* Ag(O2)F in P21, no. 4: r²SCAN+rVV10 bulk over shear modulus 2.74, longitudinal sound speed 3.20 km/s, transverse sound speed 1.59 km/s, mean sound speed 1.78 km/s, Debye temperature 223 K, minimum lattice thermal conductivity 0.63 W/(m K)
* copper indium phosphide Cu5InP in P4/mmm, no. 123: r2SCAN meta-GGA volume 13.7 Å³/atom
* MgAl2SiN4 in I-42m, no. 121, silicon vacancy (VSi): HSE06 hybrid DFT transition level above valence band (-1/-2) 3.39 eV, transition level below conduction band (-1/-2) 1.10 eV, transition level above valence band (-2/-3) 3.86 eV, transition level below conduction band (-2/-3) 0.63 eV
* Rb2GeOSe2 in P-1, no. 2: r²SCAN+rVV10 nearest neighbours (Ge–O) 1.84 Å, nearest neighbours (Ge–Se) 2.29 Å, nearest neighbours (Rb–O) 2.76 Å